DFT results

Within r2SCAN+rVV10, Se2S [P21] (at 300 K) is found to have a median heat-carrier speed in the most thermally conductive direction of 1.6 km/s and a median relaxation time of heat-carrying phonons along the highest-κ direction of 5.2 ps.
MnHfSe4 [P2/m] (at 600 K) was studied in r2SCAN+rVV10, where its median heat-carrier speed in the most thermally conductive direction equals 1.8 km/s and its median relaxation time of heat-carrying phonons along the highest-κ direction equals 7.8 ps.